Q: What does the RPA on a reaction (on r2SCAN's orbitals) give for NiPdSi [Pnma] (reaction: release_Ni)?
A: The energy to give off solid Ni by the RPA is 0.69 eV per Ni atom.